Calculated properties

At the r²SCAN level, AcPd2Ga (Pnma) shows a unit-cell volume of 337.4 Å³ and a number of atoms in the cell of 16.
According to GGA-PBEsol, Mg4HgO5 (C2/m) has a unit-cell volume of 208.6 Å³, a number of formula units Z of 2 and a volume per atom of 10.43 Å³.
According to r2SCAN+U, Ca3Co(SeO3)4 (I4_1/a) has a unit-cell volume of 1300 Å³ and a number of formula units Z of 4.
According to HSE06+D3, tellurium trioxide (Ama2) has a unit-cell volume of 259.5 Å³ and a number of formula units Z of 4.
At the r²SCAN level, Nb14S5 (Pnma) shows a unit-cell volume (Z = 4) of 1250 Å³ and a volume per atom of 16.45 Å³.
According to GFN1-xTB (tight binding), InAl7As7P (Cm) has a unit-cell volume of 706.8 Å³ and a number of formula units Z of 2.
According to r²SCAN, InAlO3 (C2/m) has a unit-cell volume of 217.7 Å³, a number of formula units Z of 4 and a volume per atom of 10.88 Å³.
According to GGA-PBE, BiSb3Se3Te3 (Cm) has a unit-cell volume (20 atoms) of 652.7 Å³.
At the PET-MAD-S 1.6 (machine-learned potential) level, BaSrMg4In2Ga2 (Amm2) shows a unit-cell volume of 540.1 Å³, a number of formula units Z of 2 and a volume per atom of 27.00 Å³.
At the r²SCAN level, Ti3AlC (Pm-3m) shows a unit-cell volume of 72.53 Å³ and a number of formula units Z of 1.
At the r²SCAN level, SrCaAgAu (Amm2) shows a unit-cell volume of 225.6 Å³ and a number of atoms in the cell of 8.
According to DFT-LDA, Ba3Dy2P4S16 (Pbcn) has a unit-cell volume of 2307 Å³ and a number of formula units Z of 4.
At the SevenNet-l3i5 (machine-learned potential) level, Mg4Pt4Zn3In (P-43m) shows a unit-cell volume of 236.9 Å³ and a number of atoms in the cell of 12.
According to GGA-PBEsol, FeCu12In3 (P4/mmm) has a unit-cell volume of 209.2 Å³, a number of formula units Z of 1 and a volume per atom of 13.07 Å³.
At the r²SCAN level, TiNb3Ru4 (P4/mmm) shows a unit-cell volume (8 atoms) of 123.9 Å³ and a volume per atom of 15.49 Å³.
At the GGA-PBEsol level, Zr4PtCu (I422) shows a unit-cell volume of 228.2 Å³ and a number of atoms in the cell of 12.
At the r2SCAN+rVV10 level, calcium niobium oxynitride (Cc) shows a unit-cell volume of 251.6 Å³ and a number of formula units Z of 4.
At the r2SCAN+rVV10 level, RbKAu4 (Cmcm) shows a unit-cell volume of 674.2 Å³ and a number of formula units Z of 4.
At the DFT-LDA level, Na2WO4 (Fd-3m) shows a unit-cell volume of 712.3 Å³ and a number of formula units Z of 8.
At the DFT-LDA level, PbSiGe2 (Cm) shows a unit-cell volume of 588.5 Å³ and a number of atoms in the cell of 24.
At the MACE-MPA-0 (machine-learned potential) level, ScIn2AlN4 (I-4) shows a unit-cell volume of 227.2 Å³ and a number of atoms in the cell of 16.
According to GGA-PBEsol, La2TiMnS6 (Fm-3m) has a unit-cell volume of 774.8 Å³ and a number of formula units Z of 4.
According to HSE, Cr4N (Cmmm) has a unit-cell volume (10 atoms) of 100.5 Å³ and a volume per atom of 10.05 Å³.
At the GGA-PBEsol level, YAuPb (F-43m) shows a unit-cell volume of 305.6 Å³, a number of atoms in the cell of 12 and a volume per atom of 25.47 Å³.
According to MACE-MPA-0 (machine-learned potential), WRuAl2 (I4/mmm) has a unit-cell volume (Z = 2) of 116.6 Å³ and a volume per atom of 14.57 Å³.
At the HISS+SOC level, InGa5B2Sb8 (R3m) shows a unit-cell volume (hexagonal axes) of 1262 Å³ and a number of formula units Z of 3.
At the SevenNet-0 (machine-learned potential) level, Cu4Ba2SrCaBi4 (C2/m) shows a unit-cell volume of 695.4 Å³ and a number of formula units Z of 2.
According to GGA-PBEsol, Ag6Au2TeSe3 (R3) has a unit-cell volume (hexagonal axes) of 793.4 Å³ and a number of atoms in the cell of 36.
At the r²SCAN level, ScTe2 (Immm) shows a unit-cell volume (12 atoms) of 330.6 Å³.
According to revTPSS, Tl2Hg3Te4 (C2/c) has a unit-cell volume (36 atoms) of 1145 Å³.
According to MACE-MPA-0 (machine-learned potential), GeZrO4 (P-4m2) has a unit-cell volume (Z = 1) of 66.26 Å³.
According to r2SCAN+rVV10, Bi4CdSe7 (P-3m1) has a unit-cell volume of 670.3 Å³, a number of formula units Z of 2 and a volume per atom of 27.93 Å³.